Calculated properties

HgTe [F-43m] | PBE | volume of the conventional unit cell (8 atoms): 295.3 Å³ | volume per atom: 36.91 Å³
BiInO2 [#194] | PBEsol | volume of the unit cell (Z = 2): 133.2 Å³
CsCl-type CoSi [Pm-3m] | PBE | volume of the unit cell (Z = 1): 21.77 Å³
TlCu4S3 [#123] | LDA | unit cell volume (8 atoms): 128.2 Å³
CuMg14FeO16 [#123] | r²SCAN+U | unit cell volume: 299.8 Å³ | number of formula units Z: 1
chromium sulfide chloride (CrSCl) [#59] | rVV10 | unit cell volume: 121.4 Å³ | number of atoms in the cell: 6
gamma-copper(I) bromide [#216] | LDA | unit cell volume (8 atoms): 170.3 Å³
BiAlB2O6 [#15] | r²SCAN | cell volume V (Z = 4): 362.0 Å³
Si2CN4 [#41] | PBE+D3(BJ) | volume of the conventional unit cell: 367.5 Å³ | number of formula units Z: 4 | volume per atom: 13.12 Å³
Ta2AlC MAX phase [#194] | optB86b-vdW | unit cell volume: 114.3 Å³ | number of atoms in the cell: 8 | volume per atom: 14.29 Å³
Al5P2As2Sb [#160] | PBEsol | cell volume (hexagonal axes, 30 atoms): 692.2 Å³ | volume per atom: 23.07 Å³
Pb2ZrTiO6 [Fm-3m] | TPSS | cell volume V (40 atoms): 534.2 Å³